{"compound": "Cd2Zn3S4Te", "space_group": "R3m", "method": "PET-OMat-S (machine-learned potential)", "unit cell volume (hexagonal axes) [Å³]": 724.6, "number of formula units Z": 3}
{"compound": "RuPtCuAl3", "space_group": "I4/mmm", "method": "HSE06", "volume of the unit cell (24 atoms) [Å³]": 321.0}
{"compound": "LuB2C2", "space_group": "I4/mcm, No. 140", "method": "r2SCAN", "conventional cell volume (Z = 4) [Å³]": 194.4, "volume per atom [Å³]": 9.720}
{"compound": "AlIn2GaO6", "space_group": "P-6m2", "method": "MACE-MPA-0 (machine-learned potential)", "cell volume [Å³]": 116.3, "number of formula units Z": 1}